Computed values

## Ba₃Si₄P₆ [P2₁/m, no. 11]
r2SCAN results
remark: without LO-TO splitting
highest zone-center phonon frequency: 499 cm⁻¹

## ZnAl2O4 [P-42m]
HSE06 results
theoretical smallest direct gap: 5.041 eV